Computed values

SrNi3ZnAl [P2/m] by HSE06 hybrid DFT => cell volume 95.32 Å³, number of atoms in the cell 6
Ra₂Pd₂Ag [Immm] by DFT (PBE) => cell volume (10 atoms) 290.9 Å³
LaCdGa [P6₃/mmc] by PET-OMat-S (machine-learned potential) => unit cell volume 154.5 Å³, number of atoms in the cell 6
V₃Cu₂ [I4/mmm] by AM05 => unit-cell volume (10 atoms) 123.4 Å³
MgZn₃S₂Se₂ [Cmm2] by DFT (PBEsol) => unit cell volume 345.4 Å³, number of formula units Z 2, volume per atom 21.59 Å³
α-VO(SO4) [P4/n] by r2SCAN+U+rVV10 => unit cell volume 153.7 Å³, number of formula units Z 2, volume per atom 10.98 Å³
Ba3Tm2S6 [I4/mmm] by HSE06 hybrid DFT => unit-cell volume 651.6 Å³, number of atoms in the cell 22
LiLaO2 [R-3m] by DFT (PBEsol) => cell volume V (hexagonal axes) 168.2 Å³, number of atoms in the cell 12
VPdTe₄ [Cm] by rev-vdW-DF2 => cell volume 300.7 Å³, number of formula units Z 2, volume per atom 25.06 Å³
Na₂CuO₂ [Immm] by r2SCAN meta-GGA => volume of the unit cell 129.2 Å³, number of formula units Z 2, volume per atom 12.92 Å³
ZrIr2SiGe [I4mm] by SOGGA11 => cell volume (Z = 6) 493.1 Å³
Ca4TiAs4 [P-43n] by r2SCAN meta-GGA => conventional cell volume (72 atoms) 1884 Å³